Computed values

ZnInAlSnN$_{4}$ (space group #7) by G₀W₀@r2SCAN (with r2SCAN's spin-orbit coupling added) → smallest direct bandgap in single-shot GW (G₀W₀) with spin–orbit effects 2.25 eV, computed energy of the minimum direct gap above E$_{g}$ in G₀W₀ with SO coupling 0.00 eV
α-PbO (space group #129) by G₀W₀@r2SCAN (with r2SCAN's spin-orbit coupling added) → smallest direct bandgap in single-shot GW (G₀W₀) with spin–orbit effects 3.34 eV, computed energy of the minimum direct gap above E$_{g}$ in G₀W₀ with SO coupling 1.14 eV
CaGa2O4 (space group Pna21) by G₀W₀@r2SCAN (with r2SCAN's spin-orbit coupling added) → smallest direct bandgap in single-shot GW (G₀W₀) with spin–orbit effects 5.71 eV, computed energy of the minimum direct gap above E$_{g}$ in G₀W₀ with SO coupling 0.00 eV
double perovskite Sr$_{2}$AlTaO$_{6}$ (space group #225) by G₀W₀@r2SCAN (with r2SCAN's spin-orbit coupling added) → smallest direct bandgap in single-shot GW (G₀W₀) with spin–orbit effects 5.86 eV, computed energy of the minimum direct gap above E$_{g}$ in G₀W₀ with SO coupling 0.00 eV
InF$_{3}$ (space group #167) by G₀W₀@r2SCAN (with r2SCAN's spin-orbit coupling added) → smallest direct bandgap in single-shot GW (G₀W₀) with spin–orbit effects 8.58 eV, computed energy of the minimum direct gap above E$_{g}$ in G₀W₀ with SO coupling 0.03 eV